Computed values

Q: What does r2SCAN give for the Mo-Al compound MoAl$_{3}$ (Immm) (remark: the crystal is unstable)?
A: The exothermicity of the reaction with Mg(s) is 0.01 eV per Mg atom.